- NiMgKCl6 (space group #5): r2SCAN+U+rVV10 n-type DOS effective mass 12 m_e, CB effective density of states at 300 K 1e+21 cm⁻³, separation between the lowest conduction band and the next one of the same spin 1.79 eV, effective mass of holes 18 m_e, effective hole mass for density of states calculations 15 m_e, effective density of states in the valence band at 300 K 1.4e+21 cm⁻³
- C14H17BrCl2N2S (space group #2): HSE06 computed minimum vertical gap between the valence and conduction bands 4.60 eV, computed energy gap including spin-orbit interaction 4.57 eV
- PdCoSi (space group #216): PBEsol bulk modulus 195 GPa
- Ruddlesden-Popper Al2La2SrO7, (001) surface plane, O termination above La, from the bulk band edges: HSE06 conduction band minimum below the vacuum level 0.46 eV
- Al2Ir2FeMnTi2 (space group #115): r2SCAN mean ε2 over 800–2500 nm (interband only, no Drude term) 28
- cubic Ti3Sb: r2SCAN Re(ε) at 633 nm -3.6, imaginary permittivity ε″ at 633 nm 24
- LiSbO2 (space group #129): rev-vdW-DF2 (remark: without LO-TO splitting) highest phonon wavenumber at q = 0 (without LO–TO splitting) 743 cm-1
- SrAg6P2 (space group P4/mmm): r2SCAN absorption cross section per unit volume of a small sphere in water from 400 to 700 nm 21 μm²/μm³, absorption cross section per unit volume of a small sphere in water from 700 to 1350 nm 8.8 μm²/μm³
- RhMn5 (space group #65): r2SCAN DOS within ~0.4 eV of EF 0.663 states/eV per atom, VRH shear modulus G 64.18 GPa, E_VRH 157.8 GPa, maximum spin magnetic moment on a single atom 3.955 Bohr magnetons, polycrystalline Poisson's ratio ν (Hill average) 0.229, vL (polycrystal) 4.982 km/s
- VTaCu6S8 (space group #115): r2SCAN E above hull 0.0 meV atom⁻¹, crystal binding energy relative to isolated atoms 4.45 eV per atom, crystal density 4.50 g/cm3, formation energy E_f calculated with spin–orbit coupling (SOC) -0.719 eV per atom, E_coh with spin-orbit coupling 4.40 eV per atom
- C13H12ClN3O3 (space group #9): r2SCAN+rVV10 NN C–Cl separation 1.74 Å
- HfK4Te4 (space group #137): r2SCAN+rVV10 avg. Bader vol. (K) 24.3 Å³, avg. Bader vol. (Hf) 17.2 Å³, avg. Bader vol. (Te) 63.4 Å³
- Ni2IrPt (space group R-3m): r2SCAN mean ε2 over 800–2500 nm (interband only, no Drude term) 72
- Ga4AgS7 (space group #31): HSE06 largest sphere-integrated S moment magnitude 0.24 Bohr magnetons
- TcNp2Na3N6 (space group #12): HSE06 computed energy gap 0.96 eV
- ZrNp2Rb3Se6 (space group #12): HSE06 computed minimum vertical gap between the valence and conduction bands 0.46 eV